Computed values

chalcopyrite InGaP2 (space group I-42d), O on P's site by r²SCAN with HSE06 band edges (remark: further charges may be stable) -> E(1-/1+) - E_VBM 1.13 eV, E_CBM - E(1-/1+) 0.84 eV
CuTlPS3 (space group P21/c, monoclinic) by DFT-r2SCAN -> P–S nearest-neighbor distance 2.02 Å, Cu–S nearest-neighbor distance 2.20 Å, Tl–S nearest-neighbor distance 3.17 Å
Zn3SSeTe (space group Cm, monoclinic) by CHGNet 0.3.0 (machine-learned potential) -> cell volume per atom 24.4 Å³/atom
H2GaBr5 (space group P1, triclinic) by rVV10 -> calculated minimum direct band gap 2.784 eV
Ga2PdCo (space group P4/mmm, tetragonal) by DFT-r2SCAN -> elastic constant C11 220 GPa, elastic constant C12 142 GPa, elastic constant C13 139 GPa, elastic constant C33 226 GPa, elastic constant C44 75.8 GPa, elastic constant C66 84.4 GPa
GaIrRhMn (space group F-43m, cubic) by DFT-r2SCAN -> density of states at the Fermi level 0.45 per eV per atom
TiVCr2N4 (space group Pmmm) by TASK -> magnetization M 0.94 Bohr magnetons per atom
RaNa3As2 (space group Immm, orthorhombic) by r²SCAN+rVV10 -> electron effective mass along the c axis 0.23 m_0, effective mass of electrons along the crystallographic a axis 0.33 m_0, b-axis electron effective mass 1.0 m_0
(110) MoGdO4 surface (space group I41/amd, tetragonal), top layer a half layer of O, then a half layer of GdMo, a half layer of O and 2 O by r²SCAN+U -> local moment on the gadolinium atoms nearest the surface 6.85 Bohr magnetons, local moment on the molybdenum atoms nearest the surface 0.41 Bohr magnetons
lithium osmate (space group R-3, rhombohedral) by DFT-r2SCAN -> cell volume per atom 10.8 Å³/atom
ordered PdSb0.5AsP0.5 (space group P21, monoclinic) by DFT-r2SCAN -> cell volume per atom 18.9 Å³/atom
GaNiMg4 (space group C2/c, monoclinic) by DFT-r2SCAN -> hyperbolic window width 0.00 eV, interband ε2 averaged over 800–2500 nm 61
SnAlKO4 (space group I-4, tetragonal) by DFT (LDA) (remark: doubtful: it relaxed to a cell whose proportions differ from the given one's by over 8%) -> lowest zone-centre optic mode frequency (negative when imaginary) 134.1 cm-1
Y4Ni2Zn3 (space group P2/m) by DFT-r2SCAN (remark: metallic, and in good metals electrons carry most of the heat) -> B/G 2.23, longitudinal wave speed cL 4.23 km s⁻¹, transverse speed of sound 2.24 km s⁻¹, average sound velocity 2.51 km s⁻¹, Debye temperature 272 K, κph,min 0.65 W/(m K)
SnAgLaTe3 (space group Cmcm, orthorhombic) by r²SCAN+rVV10 -> Ag–Te nearest-neighbor distance 2.80 Å, La–Te nearest-neighbor distance 3.22 Å, Sn–Te nearest-neighbor distance 3.26 Å
BiAuNa2 (space group Cmcm, orthorhombic) by r²SCAN + SOC (remark: The undoped crystal's own electrons and holes change the coefficient by 10 μV/K or more up to 10¹⁸ per cm³ at 300 K, up to 10¹⁹ at 600 K and up to 10²⁰ at 900 K, and the second set's often at heavier doping and lower temperature too. Those values hang on the gap, and on giving electrons and holes the same relaxation time. r2SCAN usually makes a gap too narrow. HSE06 gives these bands a gap of 0.39 eV) -> intrinsic σ/τ along c at 300 K 0.066 ×10¹⁸ per Ω m s, intrinsic σ/τ along c at 600 K 2.2 ×10¹⁸ per Ω m s, intrinsic σ/τ along c at 900 K 8.6 ×10¹⁸ per Ω m s
(112) Al2Ga3Ti3 surface (space group Pmmm, orthorhombic) by DFT-r2SCAN (remark: on (112), next to Ti) -> dissociative adsorption barrier of gas-phase CH4 (r2SCAN) 0.525 eV, transition-state (TS) energy for CH4 splitting at the r2SCAN level 0.53 eV
hilgardite-1A (Ca2B5O9Cl·H2O) (space group P1, triclinic) by DFT-r2SCAN (remark: signs depend on the cell's orientation) -> Pockels coefficient r53 0.82 pm/V, Pockels coefficient r31 0.80 pm/V, Pockels coefficient r22 -0.70 pm/V, Pockels coefficient r21 -0.52 pm/V, Pockels coefficient r41 0.48 pm/V, Pockels coefficient r63 0.43 pm/V
Cu8Pt2Rh (space group C2/m, monoclinic) by DFT-r2SCAN -> nearest-neighbour spacing d(Cu–Cu) 2.49 Å, Rh–Cu nearest-neighbor distance 2.54 Å, Pt–Cu nearest-neighbor distance 2.56 Å
ordered Mg0.25Cd0.25Zn0.5Te (space group I-4, tetragonal) by DFT-HSE06 -> calculated smallest direct band-gap energy Eg,dir 2.31 eV, calculated energy gap including spin-orbit interaction 2.02 eV
MgAs4 (space group P41212), Se on As's site, site 8b at 0.02 0.9 0.13 by r²SCAN with HSE06 band edges -> number of singly occupied orbitals in the +1 charge state 0.00, number of singly occupied orbitals in the 0 charge state 1, number of singly occupied orbitals in the -1 charge state 0.00
ordered MoPtSe2.5Te1.5 (space group Pm, monoclinic) by rev-vdW-DF2 -> density 8.298 g/cm³, mean NN distance 2.566 Å, lattice parameter along the a axis 6.096 Å, unit-cell edge length b 3.584 Å, cell length c 12.45 Å, lattice parameter β (conventional cell) 90.75 °
Ga2SrAs2 (space group P63/mmc, hexagonal) by DFT-r2SCAN -> Ga 4s PDOS per atom integrated over occupied states 1.1, occupied Ga 4s band centre relative to the VBM -7.30 eV, Ga 4p PDOS per atom integrated over occupied states 1.9, As 4s PDOS per atom integrated over occupied states 1.5, occupied As 4s band centre relative to the VBM -11.50 eV, As 4p PDOS per atom integrated over occupied states 4.0
Co2La2Cl (space group P-6m2, hexagonal) by DFT-r2SCAN -> absolute value of the nuclear quadrupole coupling constant of chlorine 1.87 MHz, position of the highest-frequency peak in the chlorine NQR spectrum 0.933 MHz